First-principles data

1. CsAgCaTe2 (space group I-4m2): mBEEF E_f -1.17 eV/atom
2. TiH2/β-Ga2O3 (100) stack: r2SCAN areal energy density of the interface -1.48 J/m²
3. hexagonal Pr(OH)3: r2SCAN electron band mass 0.61 m0
4. Pb3CdSTe3 (space group Amm2): PBEsol (remark: doubtful) average lattice thermal conductivity at 300 K 1.064 W m-1 K-1, isotropic average of the lattice thermal conductivity tensor at 300 K in the absence of isotopic disorder 1.068 W m-1 K-1
5. Tl2ZnBr3Cl (space group P21/m): r2SCAN+rVV10 average net Bader charge per Tl atom 0.73 e, average net Bader charge per Zn atom 1.03 e, average net Bader charge per Br atom -0.60 e, average net Bader charge per Cl atom -0.69 e
6. CaYbBr4 (space group Cmmm): HSE06 calculated E_gap 3.35 eV
7. ZrVO4 (space group P2/c), temp. 600 K: r2SCAN+U lattice thermal conductivity along the a axis within a single 100 nm grain 4.0 W m-1 K-1, κL along b in a single 100 nm grain 3.0 W m-1 K-1, lattice thermal conductivity κL of an individual 100 nm crystallite along the c axis 4.5 W m-1 K-1
8. Hf5CoSn3 (space group P63/mcm): r2SCAN cell volume per atom 20.4 Å³ per atom
9. Ti4TaIr5 (space group P4/mmm): r2SCAN calculated Eg (with SOC) 0.00 eV
10. zincblende CdSe: PBEsol on HSE06 bands with spin–orbit coupling isotropically averaged electron mobility μe at 300 K 753.0 cm²/Vs, mean μe in the strained plane at 300 K 753.0 cm²/Vs, electron mobility μ⊥ (perpendicular to the strained plane, T = 300 K) 753.0 cm²/Vs, orientation-averaged mobility of holes at 300 K 47.61 cm²/Vs, average hole mobility in the strained plane at 300 K 47.61 cm²/Vs, μp normal to the strained plane at 300 K 47.61 cm²/Vs; vs measured: electron mobility = 500 cm²/(V s) (β, single crystal, 300 K, largest measured, nearly pure), hole mobility = 10 cm²/(V s) (zincblende, intrinsic)
11. NaCeTe2 (space group R-3m): r2SCAN+rVV10 energy above the convex hull 0.0 meV atom⁻¹, cohesive energy Ec 4.19 eV/atom, D_calc 5.18 g/cm3, ΔHf (incl. SOC) -1.562 eV/atom
12. ScAl3 (111) [Pm-3m] on Ba3P2O8 (0001) [R-3m]: r2SCAN+rVV10 shortest nearest-neighbour distance across the interface 2.20 Å, interfacial dipole 3.38 eV
13. Zn8Se7S (space group F-43m), H_{i}: HSE06 transition level (-/+) above Ev 1.83 eV, transition level (-/+) below Ec 0.63 eV
14. AgIn5Te8(103) surface (space group P-42m), half a plane of AgIn termination above 2 Te: r2SCAN+rVV10 outward relaxation of surface Ag atoms relative to the slab center -1.06 Å, outward relaxation of surface In atoms relative to the slab center -0.59 Å
15. LiSc2BiO6 (space group R3): WC cell volume per atom 12.2 Å³ per atom
16. Ag5ScF8 (space group I-4): r2SCAN E_f -2.04 eV/atom
17. Y3Co2Ga (space group P4/mmm), -2.25% biaxial strain in the (001) plane, other dimensions held: PBEsol (remark: doubtful) strain energy 12.25 meV atom⁻¹
18. γ-NaAlO2: HSE06 calculated E_gap 5.46 eV
19. AlTe (space group R3m): r2SCAN+D4 D_calc 4.06 g/cm3, energy above the convex hull of competing phases 3 meV atom⁻¹
20. Ca2SnO2S2 (space group C2/m): r2SCAN m*h,∥c 0.71 m0, effective hole mass parallel to b 2.3 m0, effective hole mass mh along the reciprocal axis a* 23 m0
21. LaCoSi3 (space group I4mm): r2SCAN ε2^inter(0.5 eV) 40, ε2^inter(0.75 eV) 30, ε2^inter(1 eV) 19, ε2^inter(1.25 eV) 34, ε2^inter(1.5 eV) 32, ε2^inter(2 eV) 25
22. CaLaAsTe (space group R3m): r2SCAN+rVV10 per-atom electron population of the occupied La(5d) states 1.9, per-atom electron population of the occupied La(4f) states 0.2, occupied La 4f band center relative to the valence band maximum -0.94 eV, per-atom electron population of the occupied As(4s) states 1.6, occupied As 4s band center relative to the valence band maximum -9.13 eV, per-atom electron population of the occupied As(4p) states 4.3
23. MgZrIrCu (space group F-43m): r2SCAN bulk modulus B 146 GPa
24. WAl5 (space group R-3c): r2SCAN reflection dip wavelength λ_dip 430 nm, reflectance at the local minimum of the reflection spectrum 52 %